Within r²SCAN+rVV10, monoclinic C5H10N2O5 (No. 15) is found to have a carbon 2p occupation number per atom of 2.3, a barycentre of the filled part of the C 2p band referenced to the valence band edge Ev of -4.88 eV, a hydrogen 1s occupation number per atom of 0.6, a barycentre of the filled part of the H 1s band referenced to the valence band edge Ev of -5.93 eV, an oxygen 2p occupation number per atom of 4.7 and a barycentre of the filled part of the O 2p band referenced to the valence band edge Ev of -3.17 eV. Within DFT (r2SCAN), orthorhombic LaAu2Zn4 (No. 65) is found to have a lanthanum 5d occupation number per atom of 2.4, an occupied La 5d band centre relative to EF of -2.42 eV, a lanthanum 4f occupation number per atom of 0.2, an occupied La 4f band centre relative to EF of -1.86 eV, a gold 5d occupation number per atom of 9.7 and an occupied Au 5d band centre relative to EF of -5.08 eV. rhombohedral Ca2Au5Zn12 (No. 166) was studied in DFT (r2SCAN), where its gold 5d occupation number per atom equals 9.8, its occupied Au 5d band centre relative to EF equals -5.07 eV, its zinc 3d occupation number per atom equals 10 and its occupied Zn 3d band centre relative to EF equals -7.65 eV. Within DFT (r2SCAN), orthorhombic YPtSn3 (No. 65) is found to have a tin 5p occupation number per atom of 2.7 and an occupied Sn 5p band centre relative to EF of -3.66 eV. hexagonal La12Cr5C15 (No. 189) was studied in DFT (r2SCAN), where its lanthanum 5d occupation number per atom equals 1.9, its occupied La 5d band centre relative to EF equals -2.71 eV, its lanthanum 4f occupation number per atom equals 0.2, its occupied La 4f band centre relative to EF equals -1.99 eV, its chromium 3d occupation number per atom equals 5.0 and its occupied Cr 3d band centre relative to EF equals -2.06 eV. Within DFT (r2SCAN), tetragonal La4NiB14 (No. 128) is found to have a lanthanum 5d occupation number per atom of 2.0, an occupied La 5d band centre relative to EF of -3.52 eV, a lanthanum 4f occupation number per atom of 0.2, an occupied La 4f band centre relative to EF of -2.47 eV, a nickel 3d occupation number per atom of 8.7 and an occupied Ni 3d band centre relative to EF of -2.58 eV. orthorhombic GeSiF6 (No. 69) was studied in r²SCAN+rVV10, where its fluorine 2p occupation number per atom equals 5.6 and its barycentre of the filled part of the F 2p band referenced to the valence band edge Ev equals -3.57 eV. Within DFT (r2SCAN), Na2PbHf3O8 (R3m) is found to have a lead 6s occupation number per atom of 1.8, a barycentre of the filled part of the Pb 6s band referenced to the valence band edge Ev of -5.52 eV, a lead 6p occupation number per atom of 1.0, a barycentre of the filled part of the Pb 6p band referenced to the valence band edge Ev of -3.21 eV, a hafnium 5d occupation number per atom of 1.7 and a barycentre of the filled part of the Hf 5d band referenced to the valence band edge Ev of -3.71 eV. Within DFT (r2SCAN), cubic Th6Mn23 (No. 225) is found to have a thorium 6d occupation number per atom of 3.4, an occupied Th 6d band centre relative to EF of -2.02 eV, a thorium 5f occupation number per atom of 0.5, an occupied Th 5f band centre relative to EF of -1.50 eV, a manganese 3d occupation number per atom of 5.6 and an occupied Mn 3d band centre relative to EF of -3.09 eV. Within DFT (r2SCAN), orthorhombic Ca2Pd7P4 (No. 31) is found to have a palladium 4d occupation number per atom of 9.2, an occupied Pd 4d band centre relative to EF of -3.69 eV, a phosphorus 3p occupation number per atom of 3.8 and an occupied P 3p band centre relative to EF of -4.42 eV. Within DFT (r2SCAN), orthorhombic MgHf6Rh5 (No. 71) is found to have a hafnium 5d occupation number per atom of 3.0, an occupied Hf 5d band centre relative to EF of -2.80 eV, a rhodium 4d occupation number per atom of 8.3 and an occupied Rh 4d band centre relative to EF of -3.26 eV. Within DFT (r2SCAN), BaIr4S8 (C2/m) is found to have a barium 5p occupation number per atom of 6.0, a barycentre of the filled part of the Ba 5p band referenced to the valence band edge Ev of -13.34 eV, an iridium 5d occupation number per atom of 7.5, a barycentre of the filled part of the Ir 5d band referenced to the valence band edge Ev of -2.96 eV, a sulfur 3p occupation number per atom of 4.5 and a barycentre of the filled part of the S 3p band referenced to the valence band edge Ev of -3.98 eV. Within r²SCAN+rVV10, monoclinic Ho(OH)2Cl (No. 11) is found to have a holmium 5d occupation number per atom of 1.2, a barycentre of the filled part of the Ho 5d band referenced to the valence band edge Ev of -2.91 eV, an oxygen 2p occupation number per atom of 4.9, a barycentre of the filled part of the O 2p band referenced to the valence band edge Ev of -2.87 eV, a hydrogen 1s occupation number per atom of 0.3 and a barycentre of the filled part of the H 1s band referenced to the valence band edge Ev of -5.59 eV. Within r²SCAN+rVV10, orthorhombic SbPSe3 (No. 62) is found to have an antimony 5s occupation number per atom of 1.9, a barycentre of the filled part of the Sb 5s band referenced to the valence band edge Ev of -8.95 eV, an antimony 5p occupation number per atom of 2.6, a phosphorus 3p occupation number per atom of 2.8, a selenium 4p occupation number per atom of 4.3 and a barycentre of the filled part of the Se 4p band referenced to the valence band edge Ev of -3.19 eV. VCuGa (I4mm) was studied in DFT (r2SCAN), where its vanadium 3d occupation number per atom equals 4.0, its occupied V 3d band centre relative to EF equals -1.63 eV, its copper 3d occupation number per atom equals 9.7, its occupied Cu 3d band centre relative to EF equals -3.42 eV, its gallium 4s occupation number per atom equals 1.1 and its occupied Ga 4s band centre relative to EF equals -7.31 eV. triclinic C15H10Br2O (No. 2) was studied in r²SCAN+rVV10, where its bromine 4p occupation number per atom equals 5.0 and its barycentre of the filled part of the Br 4p band referenced to the valence band edge Ev equals -2.16 eV. tetragonal Ru5Ga4Ge (No. 123) was studied in DFT (r2SCAN), where its ruthenium 4d occupation number per atom equals 7.5, its occupied Ru 4d band centre relative to EF equals -2.16 eV, its gallium 4s occupation number per atom equals 0.9, its occupied Ga 4s band centre relative to EF equals -7.50 eV, its gallium 4p occupation number per atom equals 2.0 and its occupied Ga 4p band centre relative to EF equals -4.04 eV. Within DFT (r2SCAN), tetragonal Sr2Pt4InSb3 (No. 115) is found to have an antimony 5s occupation number per atom of 1.6, an occupied Sb 5s band centre relative to EF of -10.17 eV, an antimony 5p occupation number per atom of 3.6 and an occupied Sb 5p band centre relative to EF of -3.96 eV. Within DFT (r2SCAN), tetragonal LaY3Ag4 (No. 123) is found to have a lanthanum 5d occupation number per atom of 2.5, an occupied La 5d band centre relative to EF of -1.85 eV, a lanthanum 4f occupation number per atom of 0.2, an occupied La 4f band centre relative to EF of -1.55 eV, an yttrium 4d occupation number per atom of 2.1 and an occupied Y 4d band centre relative to EF of -1.84 eV. monoclinic Li3BiBr6 (No. 5) was studied in r²SCAN+rVV10, where its bismuth 6s occupation number per atom equals 2.0, its barycentre of the filled part of the Bi 6s band referenced to the valence band edge Ev equals -9.29 eV, its bismuth 6p occupation number per atom equals 2.0, its bromine 4p occupation number per atom equals 5.5 and its barycentre of the filled part of the Br 4p band referenced to the valence band edge Ev equals -1.62 eV. Within DFT (r2SCAN), tetragonal Sc3TiPt4 (No. 139) is found to have a scandium 3d occupation number per atom of 1.8, an occupied Sc 3d band centre relative to EF of -3.17 eV, a titanium 3d occupation number per atom of 2.8, an occupied Ti 3d band centre relative to EF of -2.56 eV, a platinum 5d occupation number per atom of 9.0 and an occupied Pt 5d band centre relative to EF of -3.93 eV. Within DFT (r2SCAN), orthorhombic PtSnTe (No. 29) is found to have a platinum 5d occupation number per atom of 9.0, a barycentre of the filled part of the Pt 5d band referenced to the valence band edge Ev of -3.63 eV, a tin 5s occupation number per atom of 1.5, a barycentre of the filled part of the Sn 5s band referenced to the valence band edge Ev of -7.20 eV, a tin 5p occupation number per atom of 2.4 and a barycentre of the filled part of the Sn 5p band referenced to the valence band edge Ev of -3.28 eV. Within DFT (r2SCAN), Zn2(O2)(SeO4)2 (P21/c) is found to have a zinc 3d occupation number per atom of 9.9, a barycentre of the filled part of the Zn 3d band referenced to the valence band edge Ev of -4.11 eV, a selenium 4p occupation number per atom of 1.4, a barycentre of the filled part of the Se 4p band referenced to the valence band edge Ev of -5.76 eV, an oxygen 2p occupation number per atom of 4.7 and a barycentre of the filled part of the O 2p band referenced to the valence band edge Ev of -2.93 eV. Within r²SCAN+U, Nd2CuGe2O8 (Cm) is found to have a neodymium 5d occupation number per atom of 1.1, a barycentre of the filled part of the Nd 5d band referenced to the valence band edge Ev of -2.94 eV, a copper 3d occupation number per atom of 9.2, a barycentre of the filled part of the Cu 3d band referenced to the valence band edge Ev of -3.23 eV, a germanium 4s occupation number per atom of 0.6 and a barycentre of the filled part of the Ge 4s band referenced to the valence band edge Ev of -7.20 eV.